crystal, symmetry, case, method, remark, result
Pb0.633Rh0.367Se, Fm-3m, disordered solid solution, r²SCAN+rVV10, "The cell didn't keep the structure that is given, since its atoms moved up to 1.2 Å from their sites and it was strained by 4%, so its values are those of a distorted form", mixing enthalpy ΔH_mix 55.4 meV atom⁻¹; solid-solution interaction parameter W 0.477 eV per shared site; crystallographic density Dx 8.49 g/cm³; volume expansion relative to Vegard's rule 1.4 %
RhAl0.233Zn0.767, Pm-3m, disordered solid solution, r2SCAN, -, mixing enthalpy ΔH_mix -33.8 meV atom⁻¹; solid-solution interaction parameter W -0.378 eV per shared site; crystallographic density Dx 9.99 g/cm³; volume expansion relative to Vegard's rule -0.2 %
V0.375Ge0.625O2, P4_2/mnm, disordered solid solution, r²SCAN+U, -, mixing enthalpy ΔH_mix -4.5 meV atom⁻¹; solid-solution interaction parameter W -0.058 eV per shared site; total spin moment per atom 0.12 Bohr magnetons per atom; crystallographic density Dx 5.62 g/cm³; volume expansion relative to Vegard's rule -0.2 %
Ca0.5Sr0.5SiO3, P-1, disordered solid solution, r2SCAN, -, mixing enthalpy ΔH_mix 3.6 meV atom⁻¹; solid-solution interaction parameter W 0.072 eV per shared site; crystallographic density Dx 3.48 g/cm³; volume expansion relative to Vegard's rule 0.1 %
Ga1.25Sc0.75O3, C2/m, disordered solid solution, r2SCAN, -, mixing enthalpy ΔH_mix 50.1 meV atom⁻¹; solid-solution interaction parameter W 0.534 eV per shared site; crystallographic density Dx 5.07 g/cm³; volume expansion relative to Vegard's rule -0.3 %
GaTe0.114S0.886, P6_3/mmc, disordered solid solution, r²SCAN+rVV10, "The cell didn't keep the structure that is given, since the atoms of one kind of site moved 0.13 Å together, so its values are those of a distorted form", mixing enthalpy ΔH_mix 15.6 meV atom⁻¹; solid-solution interaction parameter W 0.309 eV per shared site; crystallographic density Dx 4.10 g/cm³; volume expansion relative to Vegard's rule 1.5 %
Cu2HgSnTe3.6S0.4, I-42m, disordered solid solution, r²SCAN+rVV10, -, mixing enthalpy ΔH_mix 10.4 meV atom⁻¹; solid-solution interaction parameter W 0.232 eV per shared site; crystallographic density Dx 6.63 g/cm³; volume expansion relative to Vegard's rule -0.1 %
Ru0.75Ni0.25Si, P2_13, disordered solid solution, r2SCAN, -, mixing enthalpy ΔH_mix -16.8 meV atom⁻¹; solid-solution interaction parameter W -0.179 eV per shared site; crystallographic density Dx 7.85 g/cm³; volume expansion relative to Vegard's rule 0.1 %
Be0.25Mn0.75Se, F-43m, disordered solid solution, r2SCAN, -, mixing enthalpy ΔH_mix 32.4 meV atom⁻¹; solid-solution interaction parameter W 0.346 eV per shared site; total spin moment per atom 0.00 Bohr magnetons per atom; crystallographic density Dx 4.47 g/cm³; volume expansion relative to Vegard's rule -0.2 %
Sn0.881Hf0.119O2, P4_2/mnm, disordered solid solution, r2SCAN, -, mixing enthalpy ΔH_mix 7.2 meV atom⁻¹; solid-solution interaction parameter W 0.206 eV per shared site; crystallographic density Dx 7.19 g/cm³; volume expansion relative to Vegard's rule 0.1 %
Zn0.733Cr0.267Te, F-43m, disordered solid solution, r²SCAN+rVV10, -, mixing enthalpy ΔH_mix 28.5 meV atom⁻¹; solid-solution interaction parameter W 0.291 eV per shared site; total spin moment per atom 0.53 Bohr magnetons per atom; crystallographic density Dx 5.51 g/cm³; volume expansion relative to Vegard's rule -0.2 %
Cu0.746Pt0.254, Fm-3m, disordered solid solution, r2SCAN, -, mixing enthalpy ΔH_mix -103.7 meV atom⁻¹; solid-solution interaction parameter W -0.547 eV per shared site; crystallographic density Dx 12.8 g/cm³; volume expansion relative to Vegard's rule 1.9 %
Gd0.75Dy0.25VO3, Pnma, disordered solid solution, r²SCAN+U, -, mixing enthalpy ΔH_mix -1.1 meV atom⁻¹; solid-solution interaction parameter W -0.030 eV per shared site; net ms (excl. Dy 4f) 0.65 Bohr magnetons per atom; crystallographic density Dx 7.49 g/cm³; volume expansion relative to Vegard's rule -0.2 %
HfSe1.852O0.148, P-3m1, random alloy, r²SCAN+rVV10, "The cell didn't keep the structure that is given, since its atoms moved up to 0.9 Å from their sites, so its values are those of a distorted form", mixing enthalpy ΔH_mix 15.6 meV atom⁻¹; solid-solution interaction parameter W 0.340 eV per shared site; crystallographic density Dx 7.30 g/cm³; volume expansion relative to Vegard's rule 2.4 %